Calculated properties

ScRhCuSi₂ (I4̄m2)
functional: r2SCAN
reflectivity at 450 nm: 40 %
reflectivity at 550 nm: 50 %
reflectivity at 633 nm: 52 %
reflectivity at 650 nm: 52 %